## kyanite-type Al₂GeO₅ (space group P1̄), Ga on the Ge site, Wyck. 2i, x/a = 0.21, y/b = 0.7, z/c = 0.07
hybrid DFT (HSE06) results
remark: further charges may be stable
transition level above valence band (0/-1): 1.08 eV
transition level below conduction band (0/-1): 4.96 eV

## Cd₄Te₃Se (space group R3m), F on the Te site, Wyckoff site 3a, x = 0, y = 0, z = 0.94
r²SCAN+rVV10 with HSE06 band edges results
transition level above valence band (+1/-1): 1.06 eV
transition level below conduction band (+1/-1): 0.13 eV

## Sc₂SeS₂ (space group Immm), Zr on the Sc site
hybrid DFT (HSE06) results
transition level above valence band (+1/0): 2.05 eV
transition level below conduction band (+1/0): 0.08 eV

## Pb₂(BO₃)Br (space group P321), Bi on the Pb site
hybrid DFT (HSE06) results
transition level above valence band (+1/-1): 3.19 eV
transition level below conduction band (+1/-1): 1.09 eV